Simulation summary

| Formula | Symmetry | System | Theory | Remark | Result |
|---|---|---|---|---|---|
| manganese niobium oxide Mn₂Nb₂O₇ | C2/m | (010) face, terminated by Mn over 2 O | r2SCAN+U | - | outward shift δz of outer Mn atoms with respect to mid-slab -0.23 angstrom |
| LaScPt2Cu | I-4m2 | - | r2SCAN | - | magnitude of the Sc quadrupole coupling constant 4.10 MHz; position of the highest-frequency peak in the scandium NQR spectrum 0.880 MHz; main component V_zz of the EFG tensor at Cu -3.37 ×10²¹ V/m²; EFG asymmetry parameter η at the Cu site 0.00; magnitude of the Cu quadrupole coupling constant 17.9 MHz; position of the highest-frequency peak in the copper NQR spectrum 8.97 MHz |
| lithium manganese sulfate | P2₁/c | (010) face, terminated by O (out of LiO₂) over SO, LiO (out of LiO₂) and O | r2SCAN+U | - | m_loc of the uppermost Mn sites 4.13 μB |
| lanthanum bismuth oxide LaBiO₃ | P2₁/c | - | r2SCAN shifted to the HSE06 gap | - | index of refraction for 589 nm light polarized perpendicular to the bc-plane 2.26; n (E ∥ c, λ = 589 nm) 2.36; n (E ∥ b, λ = 589 nm) 2.43 |
| calcium ruthenium antimonide CaRuSb | P4/nmm | - | r2SCAN | - | average Ca Bader charge 1.35 e; average Ru Bader charge -0.70 e; average Sb Bader charge -0.65 e |
| V₆CS₂ | C2/m | - | r2SCAN | - | G 115 GPa; Young's modulus 292 GPa; Poisson's ratio (μ) 0.27; volumetric mass density 5.96 g cm⁻³; hydrostatic bulk modulus 210 GPa; universal anisotropic index 0.29 |
| monolayer phosphorene on Hf(10-10) | - | - | r2SCAN+rVV10 | the sheet didn't stay whole | unrelaxed interfacial cleavage energy 4.86 J/m²; interlayer distance 1.77 angstrom; WF of the contact 3.80 eV; vacuum-level shift ΔE_vac upon sheet adsorption 1.15 eV |
| Zr₅Sn₄ intermetallic | P6₃/mcm | - | r2SCAN | - | Zr-projected ⟨ω_ph⟩ 153 cm⁻¹; Sn-projected ⟨ω_ph⟩ 134 cm⁻¹ |
| Sc₄BiSb₂Te | P2/m | - | r2SCAN+rVV10 | - | ρλ along the worst axis 27.0 ×10⁻¹⁶ Ω m² |
| Ti₃SBr₄Cl₃ | P3 | - | r2SCAN+U+rVV10 | - | calculated band-gap energy 1.50 eV |
| HfW2Si2C5 | R3m | - | r2SCAN | - | volumetric mass density 8.829 g cm⁻³; nearest-neighbor distance averaged over all atoms 1.961 angstrom; a 3.200 angstrom; c lattice constant 42.14 angstrom; average nearest-neighbor distance at the 4-coordinate W site 2.052 angstrom |
| Rh2MoO6 | P42/mnm | (110) surface, ending in O (out of 3 O) over 2 O (out of 3 O) and Rh4Mo2O6 | r2SCAN | - | isotropic part of the surface stress tensor (positive for tension) 1.0 N/m |
| RbGdSe2 | R-3m | - | r2SCAN+rVV10 | - | constant-volume specific heat capacity at 298 K 0.242 kJ/(kg K) |
| Zn3MoN4 | I-42m | - | PBEsol | - | calculated smallest valence-to-conduction band gap at the same k-point 1.716 eV |
| ordered CuIn₀.₅Ga₀.₅S₂ | I4̄ | +1.5% strain applied along the [110] axis | r2SCAN | without LO-TO splitting | highest-frequency Γ mode without LO–TO splitting 338 cm⁻¹ |
| CrNi₅Rh₆ intermetallic | Cmmm | - | r2SCAN | - | net magnetization 0.48 T; Fermi-level spin polarization -57 % |